We ran r²SCAN on Cs2Am(AsO4)2 (I41/amd) and found that its magnetisation is 0.24 T.

When BaSr3Ca2 (Cmcm) is calculated with r²SCAN, the magnetisation is 0.048 T and the spin polarisation at Fermi level is 23 %.

We ran r²SCAN on Na2RuTeO6 (R3) and found that its magnetisation is 0.18 T.

We ran r²SCAN on Ba2Mg3Ga2 (C2/m) and found that its magnetisation is 0.022 T and its spin polarisation at Fermi level is 16 %.

We ran r²SCAN on Ca4PdGa (C2/c) and found that its magnetisation is 0.022 T and its spin polarisation at Fermi level is 6 %.

When Cs3Ce3PaSe8 (R-3m) is calculated with r2SCAN+rVV10, the magnetisation is 0.042 T.

We ran r²SCAN on Y7Au2Se2 (Imm2) and found that its magnetisation is 0.11 T and its spin polarisation at Fermi level is 33 %.

When NiPd4Cu5 (P4/mmm) is calculated with r²SCAN, the magnetisation is 0.067 T and the spin polarisation at Fermi level is -50 %.

When ScRu3Ga2 (Cmmm) is calculated with r²SCAN, the magnetisation is 0.10 T and the spin polarisation at Fermi level is -38 %.

We ran r²SCAN on Ni2IrB (Cmcm) and found that its magnetisation is 0.19 T and its spin polarisation at Fermi level is -36 %.

When La6PtO12 (R-3) is calculated with r²SCAN, the magnetisation is 0.076 T.

We ran r²SCAN on Fe3Pd2Pt2 (C2/m) and found that its magnetisation is 1.27 T and its spin polarisation at Fermi level is -58 %.

We ran r²SCAN on VMn2Ir (Fm-3m) and found that its magnetisation is 0.89 T and its spin polarisation at Fermi level is 43 %.

When Ti6FeCo (I4/mmm) is calculated with r²SCAN, the magnetisation is 0.022 T and the spin polarisation at Fermi level is 7 %.

We ran r²SCAN on BaSrCa2Ni (P4/mmm) and found that its magnetisation is 0.030 T and its spin polarisation at Fermi level is -42 %.

We ran r²SCAN on La2Y (R-3m) and found that its magnetisation is 0.11 T and its spin polarisation at Fermi level is 10 %.